Task: estimate the r2SCAN+rVV10 result for trigonal Sb2Te [P-3m1].
Answer: density 6.84 g/cm³, cohesive energy 2.67 eV/atom and states at Fermi level 0.583 per eV per atom

Task: estimate the r²SCAN result for tetragonal AgV2S4 [I4_1/amd].
Answer: density 4.26 g/cm³, cohesive energy 4.33 eV/atom and states at Fermi level 0.42 per eV per atom

Q: What does r2SCAN+rVV10 give for CsNbCl3 [P-6m2]?
A: The density is 4.05 g/cm³, the energy above competing phases is 74 meV/atom and the cohesive energy is 4.11 eV/atom.

Task: estimate the r2SCAN+rVV10 result for monoclinic Ba2CuO3Br [C2/m].
Answer: density 5.14 g/cm³, cohesive energy 4.68 eV/atom and states at Fermi level 0.31 per eV per atom